Calculations on C6H8Cl2CuN4 (space group P-1) with r²SCAN+rVV10 yield an energy above hull of 262 meV/atom, a cohesive energy of 4.47 eV/atom and a density of 2.07 g/cm³.
With r2SCAN, we obtain for Nb4SiC3 MAX phase a states at the Fermi level of 0.45 per eV per atom.
With r2SCAN, we obtain for Na2CaZrO4 (space group P2/m) a quadrupole coupling size (Zr) of 49.1 MHz and a highest NQR line (Zr) of 13.3 MHz.
With r²SCAN + SOC, we obtain for electrons in rutile ZnF2 (space group P42/mnm) a Seebeck coefficient at 600 K (doping 1e+18 per cm³) of -481 μV/K, a Seebeck coefficient at 600 K (doping 1e+19 per cm³) of -286 μV/K and a Seebeck coefficient at 600 K (doping 1e+20 per cm³) of -114 μV/K.
With r2SCAN, we obtain for GaZn2Hf (space group P4/mmm) a volume of 16.0 Å³ per atom.
Calculations on V4CrS8 (space group P63/mmc) with r2SCAN yield a calculated band gap of 0.27 eV.
With r2SCAN, we obtain for zinc(II) sulfide (space group P3m1) (at 300 K) a lattice thermal conductivity of 30 W/(m K), an isotopically pure lattice thermal conductivity of 33 W/(m K), a lattice thermal conductivity in 100 nm grains of 9.5 W/(m K), a lattice thermal diffusivity of 15 mm²/s, an isochoric heat capacity of 1.91 MJ/(m³ K) and a heat capacity weighted anharmonic linewidth percent of frequency of 1.8. Experimentally, ZnS (cubic, F-43m) has a thermal conductivity of 26.6 W/(m K) (single crystal, 298 K).
With r2SCAN, we obtain for Cs2AcPu2O7 (space group P1) a magnetic moment of 0.00 μB per atom.
With r2SCAN, we obtain for Ir2RhTi3 (space group Cmmm) an interband ε2 (0.5 eV) of 17, an interband ε2 (0.75 eV) of 14, an interband ε2 (1 eV) of 19, an interband ε2 (1.25 eV) of 20, an interband ε2 (1.5 eV) of 24 and an interband ε2 (2 eV) of 28.
Calculations on BiCu5Pd6 (space group Cmmm) with r2SCAN yield a unscreened plasma energy of free electrons of 4.88 eV, a least unscreened plasma energy over polarisations of 4.24 eV, a plasmonic quality −ε1/ε2 at 633 nm of 0.35, a sunlight absorbed by an opaque piece of 35 %, a daylight through a 10 nm film of 24 % and a width of hyperbolic range of 0.00 eV.
Calculations on In3AuBa (space group I4mm) (+1% biaxial strain in the (110) plane) with r2SCAN (remark: without LO-TO splitting) yield a highest zone-center phonon of 141 cm⁻¹.
Calculations on La2PdPt4Si3 (space group P-4m2) with r2SCAN yield a states at Fermi level with spin-orbit coupling of 0.59 per eV per atom.